Computed values

compound  method  remark  result
amorphous 45.5SiO2·19.8Al2O3·34.7HfO2  r2SCAN+rVV10  a learned potential made the glass  harmonic cV at 500 K 0.581 J/g·K; harmonic cV at 600 K 0.612 J/g·K
amorphous 81.7HfO2·14.8Nb2O5·3.6Bi2O3  r2SCAN+rVV10  a learned potential made the glass  harmonic cV at 100 K 0.130 J/g·K; harmonic cV at 150 K 0.192 J/g·K; harmonic cV at 200 K 0.240 J/g·K; harmonic cV at 250 K 0.276 J/g·K; harmonic cV at room temperature 0.303 J/g·K; harmonic cV at 400 K 0.337 J/g·K
amorphous Ge35As28Se37  r2SCAN+rVV10  a learned potential made the glass  harmonic cV at 500 K 0.323 J/g·K; harmonic cV at 600 K 0.325 J/g·K
amorphous C56H44 (at.%, ρ = 1.587 g/cm³)  r2SCAN+rVV10  a learned potential made the glass  harmonic cV at 100 K 0.300 J/g·K; harmonic cV at 150 K 0.493 J/g·K; harmonic cV at 200 K 0.686 J/g·K; harmonic cV at 250 K 0.881 J/g·K; harmonic cV at room temperature 1.08 J/g·K; harmonic cV at 400 K 1.45 J/g·K
amorphous 84HfO2·16TiO2  r2SCAN+rVV10  a learned potential made the glass  harmonic cV at 100 K 0.122 J/g·K; harmonic cV at 150 K 0.184 J/g·K; harmonic cV at 200 K 0.233 J/g·K; harmonic cV at 250 K 0.270 J/g·K; harmonic cV at room temperature 0.297 J/g·K; harmonic cV at 400 K 0.331 J/g·K
amorphous 45.6In2O3·40HfO2·14.4Al2O3  r2SCAN+rVV10  a learned potential made the glass  harmonic cV at 100 K 0.152 J/g·K; harmonic cV at 150 K 0.224 J/g·K; harmonic cV at 200 K 0.280 J/g·K; harmonic cV at 250 K 0.323 J/g·K; harmonic cV at room temperature 0.354 J/g·K; harmonic cV at 400 K 0.394 J/g·K
amorphous Hf74Al17Si9 oxide  r2SCAN+rVV10  a learned potential made the glass  harmonic cV at 500 K 0.374 J/g·K; harmonic cV at 600 K 0.388 J/g·K
amorphous Ge26Sb35Se39  r2SCAN+rVV10  a learned potential made the glass  harmonic cV at 100 K 0.199 J/g·K; harmonic cV at 150 K 0.232 J/g·K; harmonic cV at 200 K 0.247 J/g·K; harmonic cV at 250 K 0.255 J/g·K; harmonic cV at room temperature 0.259 J/g·K; harmonic cV at 400 K 0.264 J/g·K
amorphous Si76Sr24 oxide  r2SCAN+rVV10  a learned potential made the glass  harmonic cV at 500 K 0.788 J/g·K; harmonic cV at 600 K 0.834 J/g·K
amorphous 70ZrO2·30PbO  r2SCAN+rVV10  a learned potential made the glass  harmonic cV at 500 K 0.401 J/g·K; harmonic cV at 600 K 0.412 J/g·K
amorphous Fe57B25Hf18  r²SCAN  a learned potential made the glass  harmonic cV at 100 K 0.172 J/g·K; harmonic cV at 150 K 0.236 J/g·K; harmonic cV at 200 K 0.275 J/g·K; harmonic cV at 250 K 0.300 J/g·K; harmonic cV at room temperature 0.317 J/g·K; harmonic cV at 400 K 0.337 J/g·K
amorphous Ge7Sb54Te25Se14  r2SCAN+rVV10  a learned potential made the glass  harmonic cV at 100 K 0.178 J/g·K; harmonic cV at 150 K 0.198 J/g·K; harmonic cV at 200 K 0.207 J/g·K; harmonic cV at 250 K 0.211 J/g·K; harmonic cV at room temperature 0.214 J/g·K; harmonic cV at 400 K 0.216 J/g·K